crystal & space group & method & minimum vertical gap E_g,dir of the model's initial r²SCAN bands [eV] \\
\hline
orthorhombic K₂PdTe₂ & #71 & r²SCAN & 1.34 \\
trigonal KInSbH & #156 & r²SCAN & 1.12 \\
KSnI3 & R3c & r²SCAN & 1.21 \\
KBaInAs2 & Ima2 & r²SCAN & 1.57 \\